First-principles data

r2SCAN+rVV10 gives a TiO(20-1) [C2/m]/NbB(010) [Cmcm] junction a work of interfacial separation of 3.10 J/m^2, a shortest interfacial contact distance of 2.13 Å and a contact potential difference of -1.47 eV.

r2SCAN+SOC predicts that stetindite (cerium(IV) orthosilicate) has a Seebeck coefficient Sa of the undoped material at 900 K of 1005 μV K⁻¹ and a c-axis Seebeck coefficient αc (undoped, T = 900 K) of 1013 μV K⁻¹.

r2SCAN gives Fe15Si in Pm-3m, no. 221 a silicon site moment of -0.14 μB.

r2SCAN+U predicts that barium monoferrite (BaFe2O4) in Cmc21, no. 36 has a root mean square displacement (RMSD) of O along the crystallographic a axis at 298 K of 0.115 Å, a √⟨u_b²⟩ of O at 298 K of 0.105 Å and an rms thermal displacement of O atoms parallel to c at 298 K of 0.110 Å.

r2SCAN gives GaPt6Ni5 in Immm, no. 71 an occupation n_4p per Ga atom of 2.4 and an occupied Ga 4p band centre relative to EF of -4.84 eV.

r2SCAN+rVV10 gives Cu2CSe3 in P2 a ρ of 5.86 g cm⁻³, a formation energy with respect to competing phases of 112 meV/atom, a crystal binding energy relative to isolated atoms of 4.04 eV per atom and a density of states at the Fermi energy of 0.43 per eV per atom.

r2SCAN predicts that the 99Ru Mössbauer spectrum of Y2Ru5GeB2 in P4/mbm has a ⟨δ⟩ relative to Ru metal of -0.32 mm/s.

r2SCAN gives the N 1s core level of ordered Sc0.125Ga0.875N in Cm, no. 8 (reference: TiN, in space group 225) a binding energy EB (E_VBM = 0) of 395.21 eV, a core-level shift of -1.96 eV, a core-level shift excluding final-state screening of -2.78 eV and a screening contribution to the core-level shift of 0.82 eV.